Computed values

## tetragonal Ga3Ir4Si [P4/mmm]
DFT (PBEsol) results
cell volume V (8 atoms): 109.3 Å³

## SnSi3O8 [Cmmm]
PET-MAD-S 1.6 (machine-learned potential) results
cell volume V (24 atoms): 211.4 Å³

## cubic N4NbZr3 [Pm-3m]
SevenNet-l3i5 (machine-learned potential) results
cell volume V (Z = 1): 95.64 Å³

## orthorhombic Ni5Sn3Sr [Cmcm]
r2SCAN meta-GGA results
cell volume V: 643.3 Å³
number of atoms in the cell: 36
volume per atom: 17.87 Å³

## monoclinic Mo2SSe5W [Cm]
r2SCAN+rVV10+SOC results
cell volume V (Z = 2): 364.9 Å³
volume per atom: 20.27 Å³

## orthorhombic Al3Ti [Cmmm]
PET-OMat-S (machine-learned potential) results
cell volume V (8 atoms): 130.2 Å³

## LiMnF6 [R-3]
r2SCAN+rVV10 results
cell volume V (hexagonal axes): 256.3 Å³
number of atoms in the cell: 24

## Al2PAs [P-4m2]
PBE+D3(BJ) results
cell volume V: 85.99 Å³
number of formula units Z: 1

## tetragonal CdMgTe4Zn2 [I-42m]
r2SCAN+rVV10 results
cell volume V: 495.4 Å³
number of atoms in the cell: 16

## tetragonal SbTiZn2 [I-4m2]
rSCAN results
cell volume V (Z = 2): 135.0 Å³

## orthorhombic CuPbSc [Pnma]
r2SCAN meta-GGA results
cell volume V (Z = 4): 240.1 Å³

## tetragonal CuSi2Zr [P4/nmm]
MACE-MPA-0 (machine-learned potential) results
cell volume V: 124.3 Å³
number of atoms in the cell: 8

## MgCdGe2As4 [I-4]
r2SCAN meta-GGA results
cell volume V: 399.0 Å³
number of atoms in the cell: 16
volume per atom: 24.94 Å³

## orthorhombic LaP4ScY2 [Cmmm]
PET-OMat-S (machine-learned potential) results
cell volume V: 366.8 Å³
number of atoms in the cell: 16
volume per atom: 22.92 Å³

## C15 PrPt2
vdW-DF2 results
cell volume V: 528.7 Å³
number of atoms in the cell: 24

## orthorhombic Ir2ScSi [Cmcm]
r2SCAN meta-GGA results
cell volume V: 244.3 Å³
number of formula units Z: 4

## cubic As3B4P [P-43m]
WC results
cell volume V (8 atoms): 104.5 Å³
volume per atom: 13.06 Å³

## Zn4SSe2Te [I-42m]
DFT (PBE) results
cell volume V (16 atoms): 384.6 Å³

## Na3HSe [Pm-3m]
r2SCAN+rVV10 results
cell volume V: 89.70 Å³
number of atoms in the cell: 5

## orthorhombic Mg2O3Zn [Immm]
rigid-ion Morse (force field) results
cell volume V: 112.4 Å³
number of atoms in the cell: 12

## hexagonal Bi3La5 [P63/mcm]
DFT (PBEsol) results
cell volume V (Z = 2): 528.0 Å³

## cubic S2Zn [Pa-3]
LAK results
cell volume V (Z = 4): 219.4 Å³

## K3AlF6 [I4/mmm]
DFT (PBEsol) results
cell volume V: 336.0 Å³
number of atoms in the cell: 20

## orthorhombic Mo5TaW3 [Imm2]
r2SCAN meta-GGA results
cell volume V: 288.2 Å³
number of formula units Z: 2